Simulation summary

Within r²SCAN, hexagonal FeGaMn (P63/mmc) is found to have a modulus of rigidity of 80 GPa and a modulus of elasticity in tension of 204 GPa.